Simulation summary

compound  symmetry  theory  result
rhombohedral Sc8C3OSe3  R-3m  DFT (r2SCAN)  heat of formation -1.5 eV atom⁻¹
cubic SnFeV6  Pm-3  DFT (r2SCAN)  principal EFG component V_zz at the V site -3.60 ×10²¹ V/m²; EFG asymmetry (V) 0.65; magnitude of the V quadrupole coupling constant 4.53 MHz; highest nuclear quadrupole resonance frequency of vanadium 0.928 MHz; principal EFG component V_zz at the Fe site -0.96 ×10²¹ V/m²; EFG asymmetry (Fe) 0.88
V2WO8  P21/c  r2SCAN+U  average volume per atom 14 Å³/atom
CdZnS2  P-4m2  DFT (r2SCAN)  mean atoms-in-molecules (AIM) charge on Cd 0.93 e; mean atoms-in-molecules (AIM) charge on Zn 0.97 e; mean atoms-in-molecules (AIM) charge on S -0.95 e
rhombohedral MgGaInO4  R3m  DFT-PBEsol  arithmetic mean of the Voigt and Reuss shear moduli 61.10 GPa; E_Hill 162.5 GPa; elastic tensor component C11 242.2 GPa; elastic tensor component C12 133.6 GPa; elastic tensor component C13 111.2 GPa
Sc3CdN  Pm-3m  DFT (r2SCAN)  total magnetic moment per atom 0.0 μ_B/atom
Zr3Co2Ga3  P-62m  PET-OMat-S (machine-learned potential)  heat of formation -0.5 eV atom⁻¹
orthorhombic InLa2Te  Cmcm  DFT (r2SCAN)  density 6.38 g/cm3; E_hull (compound itself excluded from the hull) 7 meV/atom; cohesive energy 4.39 eV atom⁻¹; total DOS at the Fermi energy 0.61 per eV per atom